First-principles data

r²SCAN+SOC predicts that p-type conduction in AsPO4 (space group #62) has a Seebeck coefficient at room temperature and a carrier concentration of 1e+18 cm⁻³ of 748 μV/K, a Seebeck coefficient at room temperature and a carrier concentration of 1e+19 cm⁻³ of 549 μV/K, a Seebeck coefficient at room temperature and a carrier concentration of 1e+20 cm⁻³ of 353 μV/K and a Seebeck coefficient at room temperature and a carrier concentration of 1e+21 cm⁻³ of 171 μV/K.
DFT (r2SCAN) gives YPd2Sn (space group #225) a second-order elastic constant C11 of 149 GPa, a second-order elastic constant C12 of 102 GPa and a second-order elastic constant C44 of 19.4 GPa.